At the r2SCAN level, BaC6 (P63/mmc) shows an energy above hull (E_hull) of 0.0 meV/atom, a cohesive energy of the solid of 6.96 eV atom⁻¹, a N(EF) of 0.21 per eV per atom, a bare Sommerfeld coefficient of 3.50 mJ/(mol K²) and a theoretical density of 4.07 g cm⁻³. At the PBEsol+DMFT level, Ti6Bi2N (P-3m1) shows a Sommerfeld coefficient γ of 36.270 mJ/(mol K²). According to r2SCAN+rVV10, Hg2MnTa2Se6 (C2/m) has an energy above hull (E_hull) of 106 meV/atom, a cohesive energy of the solid of 4.06 eV atom⁻¹, a N(EF) of 0.06 per eV per atom, a bare Sommerfeld coefficient of 1.6 mJ/(mol K²), a theoretical density of 7.44 g cm⁻³ and a DFT+SOC formation energy of -0.609 eV atom⁻¹. At the r2SCAN level, Y3Sb5O12 (I-43m) shows a phonon contribution to the entropy (T = 50 K) of 38 J/(mol K), a phonon contribution to the entropy (T = 100 K) of 130 J/(mol K), a phonon contribution to the entropy (T = 200 K) of 312 J/(mol K), a phonon contribution to the entropy (T = 298 K) of 458 J/(mol K), a phonon contribution to the entropy (T = 600 K) of 766 J/(mol K) and a phonon contribution to the entropy (T = 1000 K) of 1012 J/(mol K). According to r2SCAN, Nb2P5 (Pnma) has an energy above hull (E_hull) of 19 meV/atom, a cohesive energy of the solid of 4.90 eV atom⁻¹, a N(EF) of 0.44 per eV per atom, a bare Sommerfeld coefficient of 7.28 mJ/(mol K²) and a theoretical density of 5.05 g cm⁻³. At the r2SCAN+rVV10 level, Ba5Bi5Sb2 (C2/m) shows an energy above hull (E_hull) of 92 meV/atom, a cohesive energy of the solid of 3.38 eV atom⁻¹, a N(EF) of 0.28 per eV per atom, a bare Sommerfeld coefficient of 7.9 mJ/(mol K²), a theoretical density of 6.92 g cm⁻³ and a DFT+SOC formation energy of -0.929 eV atom⁻¹. At the PBEsol+DMFT level, RuC2 (Pmmn) shows a Sommerfeld coefficient γ of 5.985 mJ/(mol K²). According to r2SCAN+rVV10, quasi-harmonic to first order, at constant pressure, with the electrons' part, if any, AgAlTe2 (I-42d) has a heat capacity at constant pressure at room temperature (r2SCAN) of 94.8 J/(mol K).